Calculated properties

* Sr5AuZn2 [I4/mcm]: r2SCAN meta-GGA density of states at the Fermi level with spin-orbit coupling 0.75 per eV per atom
* InGaAl2O6 [R3m]: MACE-MPA-0 (machine-learned potential) formation energy from the elements -2.4 eV atom⁻¹
* FePd4Pt3 [Pmmn]: r2SCAN meta-GGA density of states at the Fermi level with spin-orbit coupling 0.87 per eV per atom
* La8RhIn2 [C2/m]: r2SCAN meta-GGA elastic constant C44 8.4 GPa, elastic constant C55 17.9 GPa, elastic constant C66 17.0 GPa, elastic constant C15 -5.0 GPa, elastic constant C25 7.7 GPa, elastic constant C35 2.3 GPa
* HfZrSe4 [C2/m]: r2SCAN+rVV10 energy above hull (E_hull) 10 meV atom⁻¹, cohesive energy (E_coh) 5.46 eV atom⁻¹, volumetric mass density 6.21 g/cc, ΔEf with SOC -1.547 eV atom⁻¹
* Imma BaAg2(011) deposited on I-42m Zr3GeO8(101): r2SCAN+rVV10 shortest interfacial contact distance 2.55 Å, interface dipole (ID) -0.52 eV
* Eu2GeSe4 [P21/m]: r2SCAN+rVV10 volume magnetization μ0M 0.87 T
* SrAt2 [P-3m1]: r2SCAN+rVV10 phonon cut-off frequency ν_max 145 1/cm, frequency of the highest longitudinal optical (LO) mode at the Γ point 145 1/cm, phonon band centre 68 1/cm, first-moment Debye temperature 131 K, width of the widest forbidden frequency range between phonon bands 35 1/cm, zero-point vibrational energy (ZPVE) 12.7 meV atom⁻¹
* Ho2HgO4 [C2/m]: r2SCAN meta-GGA elastic constant C11 226 GPa, elastic constant C12 108 GPa, elastic constant C13 92.9 GPa, elastic constant C22 197 GPa, elastic constant C23 77.1 GPa, elastic constant C33 220 GPa
* demicheleite-(Cl) (BiSCl) [Pnma]: GGA-PBE (remark: it relaxed far from the starting structure) calculated energy band gap 1.9 eV [expt.: band gap = 1.89 eV (SbSI type)]
* BeWO4 [I-4], (1 0 0) surface: r2SCAN+rVV10 surface ionisation energy 8.8 eV
* Tl2O [R-3m], +0.75% uniaxial strain along [11-20]: DFT-LDA E(ε) − E(0) 0.146 meV atom⁻¹, σ_uniaxial (tensile > 0) 0.296 GPa
* C8H20AsLiO4 [C2/c], at 6 GPa: rVV10 lowest zone-centre optic mode frequency (negative when imaginary) 43.46 1/cm
* SrGaBi [Pnma]: r2SCAN+rVV10 (remark: metallic, and in good metals electrons carry most of the heat) B/G 2.10, longitudinal elastic wave velocity (vl) 2.99 km s⁻¹, transverse sound velocity 1.62 km s⁻¹, Debye-averaged speed of sound 1.80 km s⁻¹, ΘD 170 K, amorphous limit of the lattice thermal conductivity 0.35 W/(m K)
* half-Heusler ErPtBi: r2SCAN meta-GGA optical reflectivity R at 450 nm 53 %, optical reflectivity R at 550 nm 48 %, optical reflectivity R at 633 nm 48 %, optical reflectivity R at 650 nm 48 %
* TlCrS2 [R3m]: r2SCAN meta-GGA ⟨q_Bader⟩(Tl) 0.59 e, ⟨q_Bader⟩(Cr) 1.41 e, ⟨q_Bader⟩(S) -1.00 e